Calculated properties

With r2SCAN meta-GGA, we obtain for CaMg5Sn6 (Immm) an electronic density of states at the Fermi level N(EF) of 0.39 per eV per atom.